{"compound": "diopside-type MgCaGe2O6", "system": "conduction electrons", "method": "r2SCAN+SOC", "absolute Seebeck coefficient S(T = 900 K) at doping level N = 1e+18 cm⁻³ [μV/K]": -522, "absolute Seebeck coefficient S(T = 900 K) at doping level N = 1e+19 cm⁻³ [μV/K]": -325, "absolute Seebeck coefficient S(T = 900 K) at doping level N = 1e+20 cm⁻³ [μV/K]": -146}
{"compound": "TiMoCu2", "space_group": "Imm2", "system": "on the lattice of TiMoAl2", "method": "DFT-PBEsol", "density of states N(E) averaged over approximately EF ± 0.2 eV [states/eV per atom]": 1.243, "mean magnitude of the group velocity on the Fermi surface [10⁵ m/s]": 1.729, "Drude ħω_p (rms average over x, y and z) [eV]": 2.824, "direction-averaged ρλ [10⁻¹⁶ Ω m²]": 12.21}